Interstitial Br in amorphous Zr2Al2O7 (mean over sites, Fermi level at the valence band's top, against solid Br2) was studied in r²SCAN (remark: the same calculation in HSE06 failed its lab check; a learned potential made the glass), where its formation energy E^f[X^q] at q = +1 equals 1.79 eV, its formation energy E^f[X^q] at q = 0 equals 3.11 eV and its formation energy E^f[X^q] at q = -1 equals 3.98 eV.